Within r2SCAN, cubic BaTiO3 (space group Pm-3m) is found to have a unit cell volume of 63.71 Å³, a number of formula units Z of 1 and a volume per atom of 12.74 Å³.
Within r2SCAN, Hf3TaCN3 (space group Pmm2, #25) is found to have a unit cell volume of 92.26 Å³ and a number of formula units Z of 1.
Within SevenNet-l3i5 (machine-learned potential), TiTaO4 (space group Cmc21, #36) is found to have a unit cell volume of 302.7 Å³ and a number of atoms in the cell of 24.
Within r2SCAN, Zr2HgAl (space group P4/mmm, #123) is found to have a unit cell volume (4 atoms) of 80.45 Å³.
Li2PbPH (space group Cmcm, #63) was studied in PBEsol, where its unit cell volume equals 305.9 Å³ and its number of atoms in the cell equals 20.
Within r2SCAN, In3Al2N2As3 (space group R3m, #160) is found to have a unit cell volume (hexagonal axes) of 619.4 Å³ and a number of formula units Z of 3.
AgInAu (space group Ima2) was studied in PBEsol, where its unit cell volume (12 atoms) equals 228.5 Å³ and its volume per atom equals 19.04 Å³.
MgPt2In (space group P4/mmm, #123) was studied in MS2, where its unit cell volume (Z = 1) equals 64.86 Å³ and its volume per atom equals 16.22 Å³.
Within r2SCAN, YNbO4 (space group C2/m, #12) is found to have a unit cell volume (24 atoms) of 367.0 Å³.
SeS2 (space group C2) was studied in MACE-MPA-0+D3(BJ) (machine-learned potential) (remark: doubtful: it relaxed to a cell whose proportions differ from the given one's by over 8%), where its unit cell volume (Z = 2) equals 163.3 Å³.
Within r2SCAN, LiLuSe2 (space group R-3m, #166) is found to have a unit cell volume (hexagonal axes) of 267.2 Å³ and a number of atoms in the cell of 12.
Within r2SCAN, ReO3-type ScF3 is found to have a unit cell volume of 65.48 Å³ and a number of formula units Z of 1.
SnGe3RuP4 (space group P1, #1) was studied in PET-OMat-S (machine-learned potential), where its unit cell volume equals 176.0 Å³ and its number of formula units Z equals 1.
Cd6TeS5 (space group P1, #1) was studied in PBEsol, where its unit cell volume (12 atoms) equals 277.6 Å³ and its volume per atom equals 23.13 Å³.
Within r2SCAN, Nb2PtNi3 (space group Pmm2, #25) is found to have a unit cell volume (6 atoms) of 81.98 Å³ and a volume per atom of 13.66 Å³.
Within PBEsol, W3Mo4 (space group R3m, #160) is found to have a unit cell volume (hexagonal axes) of 334.2 Å³ and a number of formula units Z of 3.